Calculated properties

Compound & Space group & Case & measured & Functional & Remark & Result \\
\hline
LiO3Ta & R3m & - & LiO3Ta (R3c): band gap = 4.7 eV & r²SCAN & - & calculated E_gap 3.59 eV \\
Hf2TlC & P63/mmc & - & - & GGA-PBEsol & - & resistivity ρ at 300 K 11.3 μΩ·cm \\
InP(110)–CaGe2 interface & - & - & - & r²SCAN & - & interfacial energy σ 0.02 J m-2 \\
Ba8PtAs2 & C2/m & - & - & r²SCAN & - & net spin moment μS from a spin-orbit calculation 1.21 μB per formula unit \\
CaSbO3 & R3 & (01-12) surface & - & r²SCAN & - & surface energy 0.66 J m-2 \\
BrI3Sn & P2_1 & at 2 GPa & - & rVV10 & - & minimum optical phonon frequency ω_min at the Γ point (imaginary modes negative) 13.08 cm^-1 \\
gamma-AlTi & - & +0.5% uniaxial strain along [001] & - & HSE & - & density of states within about 0.2 eV of the Fermi energy 0.552 states/eV per atom; average vF 5.433 10⁵ m/s; strain energy Es 0.247 meV atom⁻¹; uniaxial tensile stress (negative in compression) 0.934 GPa \\
Fe4Ge4Sc2Zr & Immm & - & - & r²SCAN & - & density of states at the Fermi energy 0.48 per eV per atom \\
BCo2Ta & P2_1/c & neutral boron vacancy defect (VB), B-rich & - & r²SCAN & - & E_form 2.45 eV \\
Ge4Nb3Zr2 & P2_1/c & - & - & r²SCAN & - & avg. Bader charge (Zr) 1.42 e; avg. Bader charge (Nb) 0.79 e; avg. Bader charge (Ge) -1.30 e \\
Se5Zr & Cmcm & electron carriers & - & r²SCAN with spin–orbit coupling & The undoped crystal's own electrons and holes change the coefficient by 10 μV/K or more up to 10¹⁸ per cm³ at 300 K, up to 10¹⁹ at 600 K and up to 10²⁰ at 900 K, and the second set's often at heavier doping and lower temperature too. Those values hang on the gap, and on giving electrons and holes the same relaxation time. r2SCAN usually makes a gap too narrow. HSE06 gives these bands a gap of 0.19 eV & thermoelectric power at 900 K and a carrier density of 1e+18 cm⁻³ -38 μV/K; thermoelectric power at 900 K and a carrier density of 1e+19 cm⁻³ -70 μV/K; thermoelectric power at 900 K and a carrier density of 1e+20 cm⁻³ -164 μV/K; thermoelectric power at 900 K and a carrier density of 1e+21 cm⁻³ -58 μV/K \\
N2O & Pnma & (0 1 1)-oriented surface & - & r²SCAN+rVV10 & - & surface energy 0.09 J m-2 \\
Fm-3m ErAs(100) on F-43m CdTe(100) & - & - & - & r²SCAN+rVV10 with HSE06 band edges & this method failed a lab check: a barrier's change between two metals on one substrate; 4f levels left out & barrier height ΦBn 0.565 eV; barrier height ΦBp 0.726 eV \\
As14Ba3 & P2_1/c & carbon-for-arsenic substitution (CAs), site 4e at 0.29 0.5 0.19, in the growth that favours it most & - & r²SCAN+rVV10 with HSE06 band edges & further charges may be stable & energy of formation for net charge +3 with the electron chemical potential at the VBM 2.19 eV; energy of formation for net charge +2 with the electron chemical potential at the VBM 2.50 eV; energy of formation for net charge +1 with the electron chemical potential at the VBM 2.39 eV; energy of formation for net charge -1 with the electron chemical potential at the VBM 3.58 eV \\
La3Cu4Al2 & C2/m & - & - & r²SCAN & - & unscreened Drude plasma frequency ħω_p 3.24 eV; lowest principal unscreened plasma frequency 2.75 eV; energy of the lowest plasmon mode 12.27 eV; localized surface plasmon resonance quality factor −ε1/ε2 at 633 nm 0.58; absorptance averaged over the solar spectrum in the opaque limit 36 %; VLT (10 nm film) 30 % \\
GeSnTe2 & R-3m & - & - & r²SCAN+rVV10 & has imaginary modes & maximum imaginary frequency in the phonon spectrum (given as negative) -72 cm^-1 \\
Ag2GeHgO4 & Fmm2 & - & - & r²SCAN & - & average QTAIM atomic volume of Ag 20.0 Å^3; average QTAIM atomic volume of Hg 20.4 Å^3; average QTAIM atomic volume of Ge 8.0 Å^3; average QTAIM atomic volume of O 13.4 Å^3 \\
Ni3Sb4Zr3 & I-43d & - & - & r²SCAN shifted to the HSE06 gap & - & absorption coefficient at 589 nm from direct transitions 65 per μm; ideal PCE at 0.5 μm absorber thickness (direct transitions only) 16.4 % \\
Li2S4SiZn & Pc & - & - & r²SCAN & - & volume 19.4 Å³/atom \\
AsFeMg2O6 & R3 & - & - & r²SCAN+U & - & basal-plane hole effective mass 6.2 m₀; hole effective mass along c 5.5 m₀ \\
AgCrF6 & P-1 & - & - & r²SCAN+U+rVV10 shifted to the HSE06 gap & - & calculated absorption threshold measured from the band-gap energy 0.12 eV; absorption threshold for vertical transitions at α = 10 μm⁻¹ 2.70 eV; absorption coefficient at 589 nm from direct transitions 0.00 per μm; ideal PCE at 0.5 μm absorber thickness (direct transitions only) 10.5 % \\
Mo5V4 & C2/m & - & - & r²SCAN & - & hyperbolic window width 0.00 eV; average imaginary part of the interband relative permittivity (800–2500 nm) 55 \\
La2NiB10 & Pbam & - & - & r²SCAN & - & avg. Bader charge (La) 1.72 e; avg. Bader charge (Ni) 0.02 e; avg. Bader charge (B) -0.35 e \\
α-Al2O3 & - & zirconium-for-aluminum substitution complexed with a zinc-for-aluminum substitution (ZrAl–ZnAl) & - & HSE & Zn_Al–Zr_Al(-3) has rearranged away from the named sites; some electrons of Zn_Al–Zr_Al(-3) may be the host's own; shallow levels aren't counted & most negative stable charge state -3 e \\